formula  space group  method  result
hexagonal Cu1 Zn1 Zr1  P6_3/mmc  r2SCAN  lightness in the CIE L*a*b* color space 85; CIE a* -1; b* coordinate in CIELAB colour space 9; colour coordinate C* (CIELAB) 9
Na2PbPuSe4  P2/m  r²SCAN+rVV10  m_e* at 8° from [10−1] 24 m_0; m_e* at 6° from [101] 30 m_0; effective mass of electrons along the crystallographic b axis 32 m_0